First-principles data

Compound, Space group, System, Functional, Cutoff MFP giving half of the total lattice thermal conductivity at 300 K by the BTE with a machine-learned force field [nm]
MgSiS₃, "C222, #21", temperature: 300, Boltzmann equation in PET-MAD (on a structure that the potential relaxed and DFT didn't), 75.4
NaLiSe, "P4/nmm, #129", temperature: 300, Boltzmann equation in PET-MAD (on a structure that the potential relaxed and DFT didn't), 9.8